First-principles data

We ran PBEsol on cubic distrontium silicide and found that its lowest Γ-point phonon frequency excluding acoustic modes (imaginary reported as negative) is 119.9 cm^-1, its mean κ_lat (T = 300 K) is 5.471 W/(m·K) and its average lattice thermal conductivity of the isotopically pure crystal at 300 K is 5.504 W/(m·K).
When a neutral Sc vacancy in ScInN2 in R-3m (32-atom cell) is calculated with r2SCAN (remark: doubtful: the moment doesn't fit the electron count, so bands are partly filled on this k-mesh), the cell spin magnetic moment is 2.743 μ_B and the largest single-site spin moment (m_max) is 0.430 μ_B.
When SrCaCdO3 in C2/m is calculated with HSE06, the formation energy is -2.25 eV atom⁻¹.
When Ra2ZnAs2 in Ibam, #72 is calculated with r²SCAN+rVV10, the V/N is 32.4 Å³/atom.
When a 2D sheet of WMo2S6 in Cm, #8 (2 layers) is calculated with PBE+D3(BJ), the cleavage energy is 0.56 J/m².
When AlGaB4N6 in Pm (1 + 1 superlattice) is calculated with HSE06@PBE, the theoretical Eg is 4.21 eV.
We ran r2SCAN on K2AuIn in Cmcm and found that its theoretical density is 4.41 g/cm3, its formation energy ΔEcp relative to the most competing phases is 70 meV/atom, its cohesive energy Ec is 2.10 eV atom⁻¹ and its density of states at the Fermi level is 0.57 per eV per atom.
When Rb2BeSiO4 in F-43m, #216 is calculated with LDA, the V/N is 12.9 Å³/atom.
We ran Boltzmann equation in PET-MAD, on a structure that the potential relaxed and DFT didn't on SrZnNI in Cmcm, #63 (temperature: 300) and found that its Tr(κL)/3 at 300 K (BTE, ML interatomic potential) is 5.30 W/(m·K), its phonon thermal conductivity in the direction of highest conductivity at 300 K from Boltzmann transport calculations with an ML potential is 10.86 W/(m·K), its lowest directional lattice thermal conductivity at 300 K from the Boltzmann transport equation with a machine-learning interatomic potential is 1.45 W/(m·K), its anisotropy factor κ_lat(max)/κ_lat(min) at T = 300 K from the BTE with MLIP force constants is 7.51, its isotopically pure mean κL at 300 K (MLIP, BTE) is 5.53 W/(m·K) and its MLIP-predicted mean relative line width of the phonon modes at 300 K from the Peierls-Boltzmann equation is 1.6 %.
We ran r²SCAN+U on Mn11SiO24 in P2 and found that its shear modulus is 149.3 GPa and its elastic modulus is 370 GPa.
We ran PBEsol on potassium iodide (KI) in Pm-3m, #221 (+1.6% biaxial strain in the (110) plane) and found that its static k value is 10.1. In experiments on unstrained KI (phase not stated), the static permittivity is 5.1 (temperature doubtful, printed as about 20 K).
When 2H-tungsten diselenide (-1.6% uniaxial strain along [1-100]) is calculated with GW (G0W0 from PBE), the theoretical Eg is 1.23 eV. In the lab, unstrained WSe2 (P63/mmc) shows a band gap of 1.22 eV (indirect).